First-principles data

Nb<sub>2</sub>P<sub>4</sub>O<sub>15</sub> in P2<sub>1</sub>, monoclinic, niobium-site molybdenum, Wyckoff position 2a (0.22, 0.98, 0.9) by r2SCAN with HSE06 band edges (remark: Its formation energy is below zero at every Fermi level, so either the crystal takes up this defect in bulk, or a competing phase that would limit it isn't listed) -> number of unpaired electrons in the +1 charge state 0.00, number of unpaired electrons in the 0 charge state 1
10H-zinc sulfide in P6<sub>3</sub>mc, hexagonal, missing zinc atom, Wyck. 2b, frac. coords. 1/3 2/3 0.1 by r2SCAN with HSE06 band edges -> number of unpaired electrons in the +2 charge state 0.00, number of unpaired electrons in the -1 charge state 1, number of unpaired electrons in the -2 charge state 0.00
dicalcium aluminate in Fmmm, orthorhombic, aluminum antisite on the calcium site by r2SCAN with HSE06 band edges (remark: further charges may be stable) -> number of unpaired electrons in the +1 charge state 0.00, number of unpaired electrons in the -1 charge state 0.00, number of unpaired electrons in the -2 charge state 1
NbLaBa<sub>2</sub>O<sub>6</sub> in C2/m, monoclinic, niobium-site tungsten by r2SCAN with HSE06 band edges (remark: further charges may be stable) -> number of unpaired electrons in the +1 charge state 0.00, number of unpaired electrons in the 0 charge state 1
Na4CdU3N8 in R-3m, Cd on Na's site, site 3a at 0 0 0 by r2SCAN with HSE06 band edges -> number of unpaired electrons in the +1 charge state 0.00, number of unpaired electrons in the 0 charge state 1
Ba2TmNbO6 in Fm-3m, K on Ba's site by r2SCAN with HSE06 band edges -> number of unpaired electrons in the +1 charge state 0.00, number of unpaired electrons in the 0 charge state 1, number of unpaired electrons in the -1 charge state 0.00